DFT results

We ran PET-MAD-S 1.6 (machine-learned potential) on Hg₄Zn₄Se₃STe₄ in Pm and found that its unit cell volume is 454.1 Å³, its number of atoms in the cell is 16 and its volume per atom is 28.38 Å³. When Zn₆HfO₈ in Fm3̄m is calculated with r2SCAN meta-GGA, the conventional cell volume is 641.2 Å³ and the number of formula units Z is 4. When Sr₂SnTiO₆ in Pmm2 is calculated with GGA-PBEsol, the conventional cell volume (Z = 1) is 126.5 Å³. When Na4AlVO6 in F222 is calculated with GGA-PBE, the cell volume (Z = 8) is 1018 Å³. We ran r2SCAN meta-GGA on Ca6In5Ge in Cmmm and found that its conventional cell volume (24 atoms) is 657.4 Å³ and its volume per atom is 27.39 Å³. We ran TPSSh on Mn₂OSe in I4̄2d (remark: not the ground state) and found that its volume of the conventional unit cell (16 atoms) is 298.5 Å³ and its volume per atom is 18.66 Å³. We ran GGA-PBE on CoPt₂Si₆ in P3̄m1 and found that its unit-cell volume (9 atoms) is 136.1 Å³ and its volume per atom is 15.13 Å³. We ran GGA-PBEsol on Au₂InAlSe₄ in I4̄ and found that its unit cell volume is 406.9 Å³ and its number of formula units Z is 2. When LaY₂PuS₄ in P2/m is calculated with r2SCAN meta-GGA, the unit cell volume is 180.6 Å³ and the number of formula units Z is 1. We ran r2SCAN meta-GGA on Na₃SbO₄ in P4̄3n and found that its unit cell volume is 237.7 Å³ and its number of formula units Z is 2. When KCu₂AsS₃ in P1̄ is calculated with r2SCAN meta-GGA, the unit cell volume is 577.1 Å³ and the number of formula units Z is 4. We ran GGA-PBEsol on IrPtSn₄ in P4/mmm and found that its volume of the conventional unit cell is 130.4 Å³ and its number of atoms in the cell is 6. We ran SevenNet-l3i5 (machine-learned potential) on Na₂In₂AsP in P1̄ and found that its volume of the unit cell is 325.3 Å³, its number of formula units Z is 2 and its volume per atom is 27.11 Å³. When MoP₂Se₂ in P6₃/mmc is calculated with r²SCAN+D4, the volume of the unit cell is 208.7 Å³, the number of formula units Z is 2 and the volume per atom is 20.87 Å³. We ran rev-vdW-DF2 on LaIrP in I4₁md and found that its cell volume V (Z = 4) is 249.5 Å³. We ran GGA-PBE on SrGaSiH in P3m1 and found that its volume of the conventional unit cell (Z = 1) is 76.47 Å³.